First-principles data

formula	symmetry	system	functional	remark	result	measured
monoclinic In3Rb2Sb3Te	Cm	-	r²SCAN+rVV10	-	shear elastic modulus 8 GPa; elastic modulus 20 GPa	-
tetragonal STeZn2	P-4m2	+3% (001) biaxial strain, out-of-plane dimension fixed	PBEsol	-	avg. NN distance rNN 2.479 Å; min. Zn–1NN distance 2.429 Å; distance from zinc to the furthest atom in its first coordination sphere 2.630 Å	-
As2Te3	C2/m	sheet, 1 layer	PET-OMat-S+D3(BJ) (machine-learned potential)	-	energy of cleavage 0.55 J/m2	-
Li2RuZn3	P-3m1	-	r²SCAN	-	cell volume per atom 13.5 Å³ per atom	-
zincblende InP	-	-	r²SCANh	-	calculated electronic band gap 1.60 eV	band gap 1.35 eV (sphalerite, at Γ)
tetragonal InLiSe4Sn	I-4	-	r²SCAN+rVV10 with independent particles and r²SCAN+rVV10's gap, where absorption reaches 1 per μm	-	absorption onset (α = 1 μm⁻¹) 1.81 eV	-
r-BN	R3m	sheet, 2 layers	LDA	-	energy of cleavage 0.16 J/m2	-
trigonal In2NTi6	P-3m1	-	r²SCAN	-	ρ_calc 6.00 g cm⁻³; atomisation energy per atom 4.85 eV per atom; DOS at EF 0.59 per eV per atom	-
tetragonal Cu2Pt	I4/mmm	-	r²SCAN	-	cell volume per atom 12.8 Å³ per atom	-
tetragonal CNZr2	P4/mmm	superlattice with 1/1 periodicity	PBEsol	-	basal-plane resistivity due to electron-phonon scattering at room temperature 14.03 μΩ-cm; phonon-induced electrical resistivity in the c direction at room temperature 12.08 μΩ-cm; electron-phonon coupling constant λ 0.450; electron mean free path λ (300 K) 9.166 nm	-
Mg2Mn3CrO8	C2/m	-	r²SCAN	-	ρ_calc 4.41 g cm⁻³; energy relative to competing phases 26 meV atom⁻¹; atomisation energy per atom 5.21 eV per atom	-
Li2SiN2	I4/mmm	-	PBEsol	-	calculated electronic band gap 0.73 eV	-
MgNiP	F-43m	-	PBEsol	-	formation energy -0.47 eV per atom	-
Ti2NbCN2	I4mm	-	LDA	-	density of electronic states g(E) within roughly 0.2 eV on either side of the Fermi level 0.314 states/eV per atom	-
hexagonal Bi6CuMn6	P-62m	-	r²SCAN	-	ρ_calc 9.15 g cm⁻³; atomisation energy per atom 2.83 eV per atom; DOS at EF 0.41 per eV per atom	-
monoclinic F3Mn	C2/c	element: Mn	r²SCAN+U+V (U and V by linear response)	-	largest atomic magnetic moment from r²SCAN+U+V 3.34 μB	-
tetragonal O4ScTa	I-4m2	-	r²SCAN	-	slope of wavenumber versus pressure for the highest mode at the Brillouin zone centre 2.73 cm⁻¹ per GPa; Grüneisen parameter γ of the highest Γ-point mode 0.69; pressure coefficient of the highest-frequency Raman mode 2.73 cm⁻¹ per GPa; min. mode Gruneisen parameter at Γ (wavenumbers over 50 cm⁻¹) -1.85; bulk modulus under hydrostatic pressure 173 GPa; highest Γ-point phonon frequency without LO–TO splitting 685 cm^-1	-
hexagonal AlNZr2	P63/mmc	(10-10)-oriented surface, 8.5 Å thin film	r²SCAN	doubtful: it includes the strain energy of another functional's geometry	surface energy 2.25 J/m2	-
monoclinic Hg2MnO6U	C2	-	r²SCAN+U	-	cell volume per atom 18.3 Å³ per atom	-
Ba3Ho4O9	R3	-	HSE06	-	ρ_calc 7.55 g cm⁻³; energy relative to competing phases 1 meV atom⁻¹	-
monoclinic CaCdI4	P2/m	-	r²SCAN+rVV10	-	magnetic moment 0.00 μB/atom	-
tetragonal Al5Cs2F19Rb2	P4/mmm	compare: mixture	PBE	-	volume per atom (PBE) 14.96 Å³ per atom; energy of formation calculated with the PBE functional -3.320 eV per atom	-
hexagonal B6C3GdTh2	P6/mmm	-	r²SCAN	-	ρ_calc 8.33 g cm⁻³; energy relative to competing phases -19 meV atom⁻¹; atomisation energy per atom 6.93 eV per atom; DOS at EF 0.21 per eV per atom	-
rhombohedral Cl6CrRu	R-3	double counting: following, kelvin: 600	PBEsol+DMFT at 600 K, paramagnetic	-	Eg (DMFT, paramagnetic) 0.0 eV; largest long-lived local moment along one axis in paramagnetic DMFT 3.1 μB; largest single-axis instantaneous local moment from dynamical mean-field theory 3.22 μB	-